Calculated properties

We ran r²SCAN+U on triclinic O2V (P-1, #2) and found that its Neel temperature is 68 K, its T_ord (mean field) is 127 K, its Weiss constant θ is -51 K, its magnon energy bandwidth is 37 meV, its max. magnon speed is 11 km/s and its magnon velocity (minimum) is 4.5 km/s. Experiment gives O2V (rutile, P42/mnm) a Curie-Weiss temperature of -720 K (magnetic susceptibility).
We ran r²SCAN+rVV10 on hexagonal CmBr2 (P6_3/mmc, #194) and found that its largest sphere-integrated spin magnetic moment is 7.11 μ_B.
We ran DFT (PBEsol) on Mg2CdZnTe4 (P-4m2) and found that its me* is 0.12 m₀.
We ran r2SCAN meta-GGA on Cl_{i} migration in bulk 2H-S2W (q = +1) (remark: this method missed its lab check) and found that its migration energy barrier Em within the (0 0 1) plane is 0.09 eV.
We ran r2SCAN meta-GGA on monoclinic AgS2 (P2/c, #13) and found that its wavelength of the dip in reflectivity is 520 nm and its reflectance at the dip is 10 %.
We ran r²SCAN+rVV10 on Pm-3m Sc3InN(110) on I-42m Cu2HgGeS4(110) and found that its minimum distance across the interface d_min is 2.40 Å and its dipole potential step across the interface is -2.62 eV.
When monoclinic Ba2O9V3(10-1) surface (P2_1, #4) (outermost layer O (out of BaO), subsurface Ba (out of BaO) and O, from the bulk band edges) is calculated with r2SCAN meta-GGA, the CBM depth below vacuum is 3.61 eV.
When rhombohedral GeRhTe3 (R-3, #148) is calculated with r²SCAN+rVV10, the energy above hull (E_hull) is 26 meV/atom, the cohesive energy (E_coh) is 3.78 eV per atom, the volumetric mass density is 6.92 g/cm^3 and the formation enthalpy with spin-orbit coupling is -0.296 eV per atom.